DFT results

PBEsol+DMFT run on Bi2FeLa6 in P-62m, no. 189 finished: Sommerfeld coefficient = 44.514 mJ/(mol K²)
PBEsol+DMFT run on Sr2CuO3 (distrontium copper trioxide) in Immm, no. 71, under uniaxial strain of +1% in the [001] direction (remark: doubtful: the run may have ended in a false, metastable or unconverged electronic or spin state) finished: Sommerfeld coefficient = 2.868 mJ/(mol K²)
PBEsol+DMFT run on NiAgIn4 in P4/mmm finished: Sommerfeld coefficient = 5.652 mJ/(mol K²)
PBEsol+DMFT run on IrRhSrGe2 in I-4m2, no. 119, (110)-plane biaxial strain: +1.5%, cell clamped out of plane finished: Sommerfeld coefficient = 3.155 mJ/(mol K²)
PBEsol+DMFT run on NiTe (nickel monotelluride) in R-3m, no. 166 finished: Sommerfeld coefficient = 4.146 mJ/(mol K²)
PBEsol+DMFT run on CoNiInSb in Pmma, +3% biaxial strain in the (100) plane, other dimensions held finished: Sommerfeld coefficient = 27.912 mJ/(mol K²)
PBEsol+DMFT run on InNiPtHf in F-43m, no. 216, (110) facet, 6.8 Å thick film finished: Sommerfeld coefficient = 6.812 mJ/(mol K²)
PBEsol+DMFT run on Ni4Co in R-3m, no. 166, under uniaxial strain of +2.4% in the [0001] direction finished: Sommerfeld coefficient = 86.35 mJ/(mol K²)
PBEsol+DMFT run on V3Ti5C2N2 in Cm, no. 8, (010) facet, 3.4 Å thick film finished: Sommerfeld coefficient = 27.72 mJ/(mol K²)
PBEsol+DMFT run on Ni2ZrSc in Fm-3m, no. 225 finished: Sommerfeld coefficient = 9.760 mJ/(mol K²)
PBEsol+DMFT run on MoScC2 in P6_3/mmc, no. 194 finished: Sommerfeld coefficient = 7.448 mJ/(mol K²)
PBEsol+DMFT run on Ni5Si in P-62m finished: Sommerfeld coefficient = 21.636 mJ/(mol K²)
PBEsol+DMFT run on Pd6WTa in Cmmm, no. 65 finished: Sommerfeld coefficient = 7.600 mJ/(mol K²)
PBEsol+DMFT run on CaFePN in P4/nmm finished: Sommerfeld coefficient = 1.524 mJ/(mol K²)
PBEsol+DMFT run on HfRu2VN4 in P3m1, no. 156 finished: Sommerfeld coefficient = 11.224 mJ/(mol K²)
PBEsol+DMFT run on CoRh8 in I4/mmm, no. 139 finished: Sommerfeld coefficient = 41.004 mJ/(mol K²)
PBEsol+DMFT run on GaNbTiHf in Cmm2, no. 35 finished: Sommerfeld coefficient = 10.796 mJ/(mol K²)
PBEsol+DMFT run on RhIrSi2 in P2_1/m, no. 11, 1/1 superlattice finished: Sommerfeld coefficient = 4.388 mJ/(mol K²)
PBEsol+DMFT run on Mn6Al2GaB6 in C2/m finished: Sommerfeld coefficient = 54.12 mJ/(mol K²)
PBEsol+DMFT run on Sc2Ti2CBi2 in I4/mmm, no. 139, (001) facet, 7.4 Å thick film finished: Sommerfeld coefficient = 15.421 mJ/(mol K²)
PBEsol+DMFT run on VSc3P4 in P3m1, no. 156 finished: Sommerfeld coefficient = 8.744 mJ/(mol K²)
PBEsol+DMFT run on LaCo2NiCu2 in Cccm finished: Sommerfeld coefficient = 63.72 mJ/(mol K²)
PBEsol+DMFT run on Mn2AlB2 MAB phase in Cmmm, -1% uniaxial strain along [001] finished: Sommerfeld coefficient = 15.185 mJ/(mol K²)
PBEsol+DMFT run on Cu3FeZr4 in P4/mmm, no. 123 finished: Sommerfeld coefficient = 36.056 mJ/(mol K²)
PBEsol+DMFT run on SnIn2Rh2, (10-10)-cut slab, about 8 Å thick, orientation given in the ordered crystal's axes, with lead in place of the outermost indium finished: Sommerfeld coefficient = 6.280 mJ/(mol K²)
PBEsol+DMFT run on Pd4Y3As4 in Immm, no. 71 finished: Sommerfeld coefficient = 8.15 mJ/(mol K²)
PBEsol+DMFT run on SmCoGe in P4/nmm finished: Sommerfeld coefficient = 10.068 mJ/(mol K²)
PBEsol+DMFT run on Cu2Ru3AlCo2 in I4mm, no. 107 finished: Sommerfeld coefficient = 46.360 mJ/(mol K²)
PBEsol+DMFT run on InMo3 in P4/mmm, no. 123 finished: Sommerfeld coefficient = 7.336 mJ/(mol K²)
PBEsol+DMFT run on V2SnPtSe8 in C2/m, no. 12, freestanding sheet, layer number N = 1 finished: Sommerfeld coefficient = 54.10 mJ/(mol K²)
PBEsol+DMFT run on Co5NbTi4 in P4/mmm, no. 123, pressure: 12 GPa finished: Sommerfeld coefficient = 43.21 mJ/(mol K²)
PBEsol+DMFT run on Al2Ti3Zr3Si in P-62m, no. 189, lattice parameters set to Zr3Ti3Sn2Si values finished: Sommerfeld coefficient = 29.178 mJ/(mol K²)